LaIn2Sb2 (Cmcm) | r²SCAN+rVV10 | unscreened Drude ħω_p 4.37 eV | smallest principal value of unscreened ħω_p 1.28 eV | lowest plasmon frequency 12.81 eV | solar absorptance α_s (opaque) 36 % | visible light transmission (VLT) through a 10 nm film 16 % | hyperbolic spectral bandwidth Δ(ħω) 0.14 eV
Cu2Mn2O7 (Fdd2) | HSE | magnitude of the largest Mn magnetic moment within atomic spheres 1.58 μB | magnitude of the largest Cu magnetic moment within atomic spheres 0.73 μB | magnitude of the largest O magnetic moment within atomic spheres 0.12 μB
NaBa3O2 (Cmcm) | r²SCAN+rVV10 | atomization energy per atom 4.09 eV/atom | density 3.05 g/cm^3
Mg3Ag2Zn7 (R-3m) | r²SCAN | DOS at E_F 0.20 per eV per atom
Li2Mg2MnFe(PO4)4 (P1) | r²SCAN+U | distance between the nearest phosphorus and oxygen atoms 1.51 Å | distance between the nearest manganese and oxygen atoms 1.91 Å | distance between the nearest iron and oxygen atoms 1.95 Å | distance between the nearest lithium and oxygen atoms 1.99 Å | distance between the nearest magnesium and oxygen atoms 1.99 Å
Ba2ZrTiS6 (R-3m) | r²SCAN | effective mass of electrons in the (001) plane 0.33 mₑ | electron effective mass m_e* along the c direction 0.26 mₑ
Ir4SnPb3 (Imm2) | MACE-MPA-0 (machine-learned potential) | ΔE_f 0.1 eV/atom
Y2PdAu3 (Pmm2) | r²SCAN | zz component of the Pd electric-field-gradient tensor in its principal axis system -13.0 ×10²¹ V/m² | EFG asymmetry (Pd) 0.55 | Pd quadrupolar coupling magnitude 208 MHz | highest Pd NQR frequency 59.2 MHz